[r2SCAN + SOC] Zn3GaB6PO12 [R3m], hole-type charge carriers: thermopower at 900 K for a doping level of 1e+18 cm⁻³ = 826 uV/K, thermopower at 900 K for a doping level of 1e+19 cm⁻³ = 628 uV/K, thermopower at 900 K for a doping level of 1e+20 cm⁻³ = 429 uV/K, thermopower at 900 K for a doping level of 1e+21 cm⁻³ = 227 uV/K
[r2SCAN meta-GGA] NbNi [P4/mmm], (110) surface, 13.4 Å film: electron work function = 4.11 eV
[r2SCAN meta-GGA] MgCdSeS [Pca21], (100) surface: surface energy σ = 0.47 J/m^2
[r2SCAN + SOC] Mg2ScNbO6 [R3], electrons: peak relaxation-time-normalized power factor at 300 K = 24 ×10¹⁰ W/(m K² s), peak relaxation-time-normalized power factor at 600 K = 35 ×10¹⁰ W/(m K² s), peak relaxation-time-normalized power factor at 900 K = 36 ×10¹⁰ W/(m K² s)
[r2SCAN meta-GGA] MgNiIn4 [Cmcm]: enthalpy of formation = -0.10 eV per atom
[r2SCAN + SOC] CsK2ReO4 [I-4]: r2SCAN band gap with spin-orbit coupling = 2.35 eV
[r2SCAN + SOC] Al5O6(BO3) [Cmc21], holes (remark: The holes are so heavy that they may hop rather than move in bands, which the calculation assumes): peak relaxation-time-normalized power factor at 300 K = 7.4 ×10¹⁰ W/(m K² s), peak relaxation-time-normalized power factor at 600 K = 8.5 ×10¹⁰ W/(m K² s), peak relaxation-time-normalized power factor at 900 K = 8.8 ×10¹⁰ W/(m K² s)
[r2SCAN+rVV10 shifted to the HSE06 gap] CsC4O3SF9 [P21]: zero-frequency electronic refractive index = 1.48, high-frequency dielectric constant ε∞ = 2.18, 589 nm refractive index = 1.48, static electronic birefringence = 0.029, birefringence value (Δn) at λ = 589 nm = 0.028, reciprocal dispersive power = 86
[r2SCAN meta-GGA] Mg4ZnS3Se2 [R3m], +1% (0001) biaxial strain: strain perpendicular to the (0001) plane = -0.719 %
[r2SCAN+U] W3O8 [P2/c]: electron density-of-states effective mass = 11 m0, effective conduction band density of states (300 K) = 9.3e+20 cm^-3, energy separation to the next conduction band of the same spin = 0.00 eV, effective mass of a hole (m*h) = 4.3 m0, hole DOS mass mdh = 5.5 m0, effective density of states at the valence band edge at 300 K = 3.3e+20 cm^-3
[r2SCAN with HSE06 band edges] SbP5O14 [Pnma], Li interstitial (remark: further charges may be stable): ZPL position for hole capture by a center of charge 0 = 5.06 eV, dFC (hole capture, initial charge state 0) = 1.61 eV, average phonon energy for hole capture in charge state 0 = 58 meV, classical activation energy for non-radiative capture of a hole by the defect with charge 0 = 1.85 eV, emission peak energy for radiative hole capture in charge state 0 = 3.45 eV, luminescence band width at 300 K for capture of a hole by the defect with charge 0 = 0.80 eV
[DFT (PBEsol)] MgCuAs [P63/mmc]: computed band-gap energy = 0.00 eV